Crystal & Symmetry & Method & Result \\
\hline
Ca$_{2}$MnPd$_{3}$Sb$_{4}$ & P$\bar{4}$m2 & r2SCAN meta-GGA & J$_{s}$ 0.20 T; spin polarization at E$_{F}$ -13 % \\
NaSe$_{8}$Tl$_{2}$U$_{3}$ & R3m & r²SCAN+rVV10 & J$_{s}$ 0.13 T; spin polarization at E$_{F}$ 100 % \\
MnNi14Ge & P4/mmm & r2SCAN meta-GGA & J$_{s}$ 0.83 T; spin polarization at E$_{F}$ -71 % \\
Cu$_{3}$F$_{12}$K$_{4}$Pd & Im$\bar{3}$m & r2SCAN meta-GGA & J$_{s}$ 0.043 T; spin polarization at E$_{F}$ -100 % \\
BaNiHfS3 & P21/m & r2SCAN meta-GGA & J$_{s}$ 0.008 T; spin polarization at E$_{F}$ 1 % \\
Ba8PdAu3 & R-3m & r²SCAN+rVV10 & J$_{s}$ 0.025 T; spin polarization at E$_{F}$ 6 % \\
AlMnNi$_{2}$ & I4/mmm & r2SCAN meta-GGA & J$_{s}$ 1.17 T; spin polarization at E$_{F}$ -21 % \\
Na2Ni3F8 & C2/m & r²SCAN+U & J$_{s}$ 0.43 T \\
vanadium dioxide(B) & C2/m & r2SCAN meta-GGA & J$_{s}$ 0.34 T; spin polarization at E$_{F}$ 100 % \\
CaO$_{12}$Pu$_{3}$Rb$_{4}$ & Im$\bar{3}$m & r2SCAN meta-GGA & J$_{s}$ 0.22 T \\
Al$_{4}$CuPt$_{3}$Th$_{2}$ & P$\bar{4}$m2 & r2SCAN meta-GGA & J$_{s}$ 0.019 T; spin polarization at E$_{F}$ -5 % \\
Fe$_{15}$O$_{16}$ & C2/m & r²SCAN+U & J$_{s}$ 0.071 T \\
Hf2MnZn & P4/mmm & r2SCAN meta-GGA & J$_{s}$ 0.30 T; spin polarization at E$_{F}$ -38 % \\
In$_{3}$PdPtTi$_{3}$ & P$\bar{6}$ & r2SCAN meta-GGA & J$_{s}$ 0.045 T; spin polarization at E$_{F}$ 13 % \\
trivanadium heptoxide & P1 & r²SCAN+U+rVV10 & J$_{s}$ 0.028 T \\
Br$_{6}$MnNiRb$_{2}$ & Fm$\bar{3}$m & r²SCAN+U+rVV10 & J$_{s}$ 0.12 T \\
Co$_{3}$CuTi$_{4}$ & Pmmm & r2SCAN meta-GGA & J$_{s}$ 0.18 T; spin polarization at E$_{F}$ 47 % \\
Ti5Ru4Ir & P4/mmm & r2SCAN meta-GGA & J$_{s}$ 0.013 T; spin polarization at E$_{F}$ 11 % \\
Cr$_{2}$NiO$_{8}$Pa & I$\bar{4}$m2 & r²SCAN+U & J$_{s}$ 0.078 T \\
Br$_{8}$PaPb$_{2}$ & C2/m & r²SCAN+rVV10 & J$_{s}$ 0.030 T \\
EuAlTaO5 & C2/c & r2SCAN meta-GGA & J$_{s}$ 0.77 T \\
CoNi$_{2}$Pt$_{3}$ & Cmmm & r2SCAN meta-GGA & J$_{s}$ 0.75 T; spin polarization at E$_{F}$ -65 % \\
Co$_{2}$MnRu & P4/mmm & r2SCAN meta-GGA & J$_{s}$ 0.20 T; spin polarization at E$_{F}$ -78 % \\
Ag$_{3}$Br$_{2}$F$_{6}$Rh & C2/m & r2SCAN meta-GGA & J$_{s}$ 0.092 T; spin polarization at E$_{F}$ -37 % \\
Br$_{6}$CdRbRu & C2 & r²SCAN+rVV10 & J$_{s}$ 0.040 T \\
MgO$_{4}$V$_{2}$ & P1 & r²SCAN+U & J$_{s}$ 0.21 T \\
Br$_{6}$NaPuV & P$\bar{3}$1c & r²SCAN+U+rVV10 & J$_{s}$ 0.34 T \\
Ag$_{2}$Cl$_{6}$CuLi & P1 & r2SCAN meta-GGA & J$_{s}$ 0.00 T; spin polarization at E$_{F}$ -3 % \\
MnO$_{8}$TaV$_{2}$ & Cmmm & r2SCAN meta-GGA & J$_{s}$ 0.56 T \\
IrRuSc$_{4}$ & P4/mmm & r2SCAN meta-GGA & J$_{s}$ 0.013 T; spin polarization at E$_{F}$ -12 % \\
Co$_{5}$Fe$_{2}$Si & Pbam & r2SCAN meta-GGA & J$_{s}$ 1.75 T; spin polarization at E$_{F}$ -36 % \\
Ag$_{2}$FeSc$_{6}$ & Amm2 & r2SCAN meta-GGA & J$_{s}$ 0.088 T; spin polarization at E$_{F}$ 2 % \\